r2SCAN+rVV10 gives SrCaSe2 in R-3m a m_e* of 0.40 m_0.
DFT (PBEsol) gives AlGaIn₅N₇ in R3m (under uniaxial strain of -1.5% in the [0001] direction) a m_e* of 0.11 m_0.